CuIn2PS2 in I-4m2, S on P's site, in the growth that favours it most by r2SCAN with HSE06 band edges → formation energy for E$_F$ in the middle of the band gap -0.05 eV
Eu$_3$GaO$_6$ in Cmc2$_1$, calculated at 600 K by r2SCAN meta-GGA → a-axis κ$_{ph}$ within one 100 nm crystallite 2.0 W m-1 K-1, intragrain lattice thermal conductivity along b for a grain size of 100 nm 1.8 W m-1 K-1, intragranular κ$_{lat}$ along the c axis (grain size 100 nm) 2.5 W m-1 K-1
Ca$_4$GaP in P4/mmm by r2SCAN meta-GGA → DOS(E$_F$) 0.30 per eV per atom
TaO(AsO$_4$) in P2$_1$/c by HSE06 hybrid DFT → calculated smallest valence-to-conduction band separation at the same k-point 5.33 eV
ScVO$_2$(SeO$_3$)$_2$ in P2$_1$/c by HSE06 hybrid DFT → ion-clamped dielectric constant 3.62, RI 1.90, optical birefringence 0.093, below-gap reflectance 0.097, electronic polarisability 18.1 Å³ per formula unit
WMn$_2$Ge in P4/mmm, +2.25% biaxial (001) strain at constant perpendicular cell length by DFT (PBEsol) → calculated bandgap energy 0.00 eV
TlAlI4 in P21/c, neutral Cu interstitial, 24-atom cell by r2SCAN meta-GGA → calculated widest DOS gap near the Fermi level E$_F$ 1.870 eV, calculated electronic gap between occupied and empty levels 0.418 eV
RbHf$_2$(PO$_4$)$_3$ in R$\bar{3}$c by r2SCAN meta-GGA → energy above the convex hull 0.0 meV per atom, cohesive energy 6.21 eV atom⁻¹, theoretical density 4.57 g/cm^3, formation energy with SOC -2.999 eV atom⁻¹ [lab value: density = 4.62 g/cm³ (single crystal, X-ray density, X-ray diffraction)]
Ni4Pt in I4/m by r2SCAN meta-GGA → Ni RMS displacement per axis at 298 K 0.068 Å, Pt RMS displacement per axis at 298 K 0.061 Å
Lu$_2$Au in Pnma by r2SCAN meta-GGA → mean Bader charge on lutetium atoms 1.42 e, mean Bader charge on gold atoms -2.85 e
Cd$_2$Ir$_2$Al$_3$Sn in Cm by r2SCAN meta-GGA → DOS near E$_F$ (about ±0.4 eV) 0.332 states/eV per atom, mixing enthalpy with respect to Cmcm CdIrSn$_2$ and Cmcm CdIrAl$_2$ -14.07 meV per atom
Mn$_3$Fe$_2$W(PO$_4$)$_6$ in P1 by r2SCAN+U → bulk-to-shear modulus ratio 2.81, longitudinal elastic wave velocity (v$_l$) 6.16 km s⁻¹, transverse elastic wave velocity v$_t$ 3.03 km s⁻¹, mean acoustic wave velocity 3.40 km s⁻¹, T$_D$ 436 K, amorphous limit of the lattice thermal conductivity 1.3 W m-1 K-1
Hf$_3$Mn in Immm by r2SCAN meta-GGA → elastic constant C$_{11}$ 253 GPa, elastic constant C$_{12}$ 73.3 GPa, elastic constant C$_{13}$ 78.9 GPa, elastic constant C$_{22}$ 233 GPa, elastic constant C$_{23}$ 77.6 GPa, elastic constant C$_{33}$ 236 GPa
LiMgCoPb in F-43m by r2SCAN meta-GGA → calculated bandgap energy 0.00 eV
CsNaGe$_2$ in P2$_1$/c by r2SCAN meta-GGA → hole eff. mass (10° from ab-plane normal) 0.67 m₀, hole effective mass along the b axis 3.8 m₀, effective mass of holes at 10° to the a-axis 5.5 m₀
zinc blende CuCl in F$\bar{4}$3m by vdW-DF-cx → B$_0$ 59 GPa [lab value: bulk modulus = 40 GPa (zincblende)]
Si2Te3 in P-31m, (10-13) surface by r2SCAN+rVV10 → surface energy per unit area 0.26 J/m2
YAg$_2$Zn$_3$ in P6/mmm, (0001) face, slab: large by r2SCAN meta-GGA → O adsorption energy (r2SCAN) -0.627 eV
MgRh$_3$B in Amm2 by r2SCAN meta-GGA → hyperbolic spectral bandwidth Δ(ħω) 0.00 eV, mean ε2 over 800–2500 nm (interband only, no Drude term) 38
Be$_3$SiAs$_2$Se$_2$ in Pmc2$_1$ by r2SCAN+rVV10 → net magnetization 0.00 μB per atom
LaAg$_3$In$_2$ in Cmmm by r2SCAN meta-GGA → plasma energy ħω_p 5.05 eV, rms Fermi velocity ⟨v_F²⟩^(1/2) 7.38 ×10⁵ m/s, ρ$_{0λ}$ product 14.9 ×10⁻¹⁶ Ω m², min. plasma freq. 4.69 eV, largest principal value of ω$_p$ 5.64 eV, ρλ product along the best axis 12.0 ×10⁻¹⁶ Ω m²
Ba3Zn2Sn4 in C2/m by PET-OMAD-S (machine-learned potential) → E$_f$ -0.56 eV atom⁻¹
C17H11NdO11 in P-1 by r2SCAN+rVV10 → bulk-to-shear modulus ratio 1.73, longitudinal elastic wave velocity (v$_l$) 4.03 km s⁻¹, transverse elastic wave velocity v$_t$ 2.30 km s⁻¹, mean acoustic wave velocity 2.56 km s⁻¹, T$_D$ 356 K, amorphous limit of the lattice thermal conductivity 1.1 W m-1 K-1
TlPtF$_6$ in R$\bar{3}$ by r2SCAN shifted to the HSE06 gap → RI (long-wavelength limit) 1.82, ion-clamped dielectric constant 3.31, index of refraction n for 589 nm light 1.94, long-wavelength birefringence 0.057, optical birefringence at 589 nm 0.093, direct absorption onset at α = 1 μm⁻¹ 2.40 eV